Computed values

We ran GGA-PBEsol on orthorhombic CsLi2F3 (#71) (keeping the RbLi2F3 lattice) and found that its static dielectric constant κ is 7.8.
We ran r2SCAN meta-GGA on Y2MgPtO6 (P21/c) and found that its static dielectric constant κ is 15.1.